| Formula | Space group | Case | Functional | Remark | Result |
|---|---|---|---|---|---|
| monoclinic Ga4Mo2TiHf5 | Cm, No. 8 | - | DFT (PBEsol) | - | calculated VBM–CBM gap 0.00 eV |
| rhombohedral MoIn6O12 | R-3, No. 148 | Mn at the In position | r2SCAN with HSE06 band edges | further charges may be stable | (+1/+2) CTL above the VBM 1.28 eV; (+1/+2) CTL below the CBM 2.39 eV |
| cubic Be13Lu | Fm-3c, No. 226 | - | r2SCAN meta-GGA | - | CIE L* 75; CIELAB a* -1; b* (CIELAB color) 4; chroma C* 4 |
| LuNi | Pnma | - | MS2 | - | atomic volume 18.1 A^3/atom |
| orthorhombic Au2Pd7Mn2 | Imm2, No. 44 | - | r2SCAN meta-GGA | - | atomic volume 15.8 A^3/atom |
| tetragonal Cu2La2O2SeS | P4mm, No. 99 | electrons in the conduction band | r2SCAN + SOC | - | max. power factor/τ (T = 300 K) 5.3 ×10¹⁰ W/(m K² s); max. power factor/τ (T = 600 K) 12 ×10¹⁰ W/(m K² s); max. power factor/τ (T = 900 K) 24 ×10¹⁰ W/(m K² s) |
| tetragonal ZnTc4W2Hf3 | P4/mmm, No. 123 | - | a learned potential, Reuss's bound at 300 K, on a structure that the potential relaxed and DFT didn't | - | bulk modulus in the Reuss approximation at 300 K computed with a machine-learned force field 203.0 GPa |
| trigonal PtSeS | P3m1, No. 156 | Se 3d core level, reference: 2H-NbSe2, in space group 194 | r2SCAN meta-GGA | - | core-level binding energy referenced to the VBM 54.43 eV; XPS binding energy shift 1.33 eV; initial-state term of the binding energy shift ΔE_B 1.32 eV; screening correction to the initial-state core-level shift 0.01 eV |
| tetragonal Bi2Ir5RhTi2Hf4Sb4 | P-4m2, No. 115 | - | r2SCAN meta-GGA | - | atomic volume 20.7 A^3/atom |
| tetragonal FeSr2O4 | I4/mmm, No. 139 | spiral magnetic structure, 90° turn angle | DFT (PBEsol) | doubtful | ΔE vs. the FM-start solution 89.43 meV per Fe atom |
| Ba2Pt6SnB | R-3m | - | r2SCAN meta-GGA | - | EFG asymmetry parameter η at the Ba site 0.00; main component V_zz of the EFG tensor at Sn -20.0 ×10²¹ V/m²; EFG asymmetry parameter η at the Sn site 0.00 |
| P-4m2 AlInAs2(100) [zincblende (110)] on P-4m2 InGaP2(100) [zincblende (110)] | - | - | r2SCAN+rVV10 | - | ideal work of separation 1.94 J/m^2; d_min across the interface 2.36 angstrom; interface dipole Δ -0.15 eV |
| La2SnBi6 | C2/m | - | r2SCAN+rVV10 | - | reflectivity (450 nm) 61 %; reflectivity (550 nm) 62 %; reflectivity (633 nm) 63 %; reflectivity (650 nm) 63 % |
| tetragonal Sn2HgMgP4 | I-4, No. 82 | +1.6% [001] uniaxial strain, lateral dimensions fixed | r2SCAN meta-GGA | without LO-TO splitting | ω_max(Γ) 358 cm^-1 |
| trigonal Al8YCa3 | P3m1, No. 156 | - | r2SCAN meta-GGA | - | imaginary dielectric function ε_2 (interband only) at 0.5 eV 109; imaginary dielectric function ε_2 (interband only) at 0.75 eV 60; imaginary dielectric function ε_2 (interband only) at 1 eV 33; imaginary dielectric function ε_2 (interband only) at 1.25 eV 24; imaginary dielectric function ε_2 (interband only) at 1.5 eV 19; imaginary dielectric function ε_2 (interband only) at 2 eV 20 |
| monoclinic Cu5(NH3)4(CN)6 | P21/c, No. 14 | - | r2SCAN+rVV10 | - | energy above the hull (EAH) 170 meV/atom; cohesive energy 4.36 eV/atom; volumetric mass density 2.62 g/cm³ |
| VSeBr | P21/m | - | DFT-LDA | - | largest local magnetic moment (spin contribution) 2.294 μ_B |
| monoclinic C11H11FN2O | P21, No. 4 | - | r2SCAN+rVV10 | - | energy above the hull (EAH) 243 meV/atom; cohesive energy 4.95 eV/atom; volumetric mass density 1.49 g/cm³ |
| tetragonal BeAg2GeSe4 | I-4, No. 82 | free holes | r2SCAN + SOC | The undoped crystal's own electrons and holes change the coefficient by 10 μV/K or more up to 10¹⁸ per cm³ at 900 K, and the second set's often at heavier doping and lower temperature too. Those values hang on the gap, and on giving electrons and holes the same relaxation time. r2SCAN usually makes a gap too narrow. HSE06 gives these bands a gap of 1.63 eV | peak thermoelectric power factor per relaxation time at 300 K for a thermopower magnitude of 100 μV/K or more 22 ×10¹⁰ W/(m K² s) |
| orthorhombic FeSmB4 | Pbam, No. 55 | - | r2SCAN meta-GGA | 4f moments left out | logarithmic volume derivative of the magnetic moment 2.95; bulk modulus −V(∂P/∂V) 184 GPa |
| cubic CrNaK2F6 | Fm-3m, No. 225 | - | r2SCAN+U | - | elastic tensor component C11 110 GPa; elastic tensor component C12 23.4 GPa; elastic tensor component C44 24.7 GPa |
| tetragonal Ca4Se3S | P4/mmm, No. 123 | free holes | HSE06 + SOC | - | Seebeck coefficient at 600 K and a carrier concentration of 1e+18 cm⁻³ 573 μV K⁻¹; Seebeck coefficient at 600 K and a carrier concentration of 1e+19 cm⁻³ 376 μV K⁻¹; Seebeck coefficient at 600 K and a carrier concentration of 1e+20 cm⁻³ 191 μV K⁻¹; Seebeck coefficient at 600 K and a carrier concentration of 1e+21 cm⁻³ 58 μV K⁻¹ |
| triclinic WGdO4Br | P-1, No. 2 | at 300 kelvin | r2SCAN meta-GGA | - | size of cubic forces relative to harmonic forces in per cent for classical thermal motion 15 |
| tetragonal AlZn2AgSe4 | I-42m, No. 121 | Se vacancy, optimal growth conditions for forming the defect | r2SCAN with HSE06 band edges | - | ΔE_f(q = +2) with the Fermi energy at the VBM 0.70 eV; ΔE_f(q = +1) with the Fermi energy at the VBM 2.46 eV; ΔE_f(q = 0) with the Fermi energy at the VBM 2.35 eV; ΔE_f(q = -1) with the Fermi energy at the VBM 4.61 eV; ΔE_f(q = -2) with the Fermi energy at the VBM 7.07 eV |
| Sr2NiIrO6 | Fm-3m | - | r2SCAN+U | - | spin-spiral stabilization energy relative to the most stable collinear configuration 1.7 meV per magnetic atom; magnitude of the spin-spiral wave vector q 239 ° per nm; real-space periodicity of the spiral magnetic order 15 angstrom; angular deviation δθ from collinearity for the nearest twisted spin pair in the magnetic spiral 54 deg |
| rhombohedral Ga2TeS | R3m, No. 160 | uniaxial strain ε = -3% along [1-100] | HSE06+D3 | - | conduction-band effective mass 0.20 m_e |
| tetragonal Pb2ZnHgSb4 | I-4, No. 82 | - | r2SCAN+rVV10 | - | shear modulus G 17 GPa; Young's modulus 46 GPa |
| monoclinic MgTiWP3O12 | Cc, No. 9 | - | r2SCAN+U | - | total magnetic moment per atom 0.06 μB per atom |
| ZrTi6Mo2 | P-3m1 | - | r2SCAN meta-GGA | - | main component V_zz of the EFG tensor at Zr -10.0 ×10²¹ V/m²; EFG asymmetry parameter η at the Zr site 0.00; modulus of the zirconium nuclear quadrupole coupling e²Qq/h 42.6 MHz; highest NQR transition frequency for Zr 12.8 MHz; main component V_zz of the EFG tensor at Mo 10.9 ×10²¹ V/m²; EFG asymmetry parameter η at the Mo site 0.00 |
| TiRhPtIn | I-4m2 | - | r2SCAN meta-GGA | - | λ_dip (reflectance) 490 nm; dip reflectance 50 % |
| alpha-Fe7Th2 | P63/mmc, No. 194 | - | r2SCAN meta-GGA | - | Th spin moment magnitude (with SOC) 0.43 μ_B; total spin moment M_spin with spin–orbit coupling (SOC) 15.45 μB per formula unit |
| monoclinic PaNiKTe3 | P21/m, No. 11 | - | r2SCAN+rVV10 | - | number of electrons in occupied 3p states per K atom 6.0; K 3p-band center vs. E_F (occupied states) -14.98 eV; number of electrons in occupied 3d states per Ni atom 8.9; Ni 3d-band center vs. E_F (occupied states) -1.69 eV; number of electrons in occupied 6d states per Pa atom 3.0; number of electrons in occupied 5f states per Pa atom 1.7 |